Computed values

- GaHf4N2 in P63/mmc: Meep, on r²SCAN extinction ratio of the wire-grid polariser at a wavelength of 365 nm 26.2 dB, wire grid polarizer transmission (365 nm) 66 %
- LaCd9Al2 in I41/amd: Meep, on r²SCAN extinction ratio of the wire-grid polariser at a wavelength of 365 nm 28.7 dB, wire grid polarizer transmission (365 nm) 77 %
- HfGe2 in Cmcm: Meep, on r²SCAN extinction ratio of the wire-grid polariser at a wavelength of 365 nm 38.5 dB, wire grid polarizer transmission (365 nm) 64 %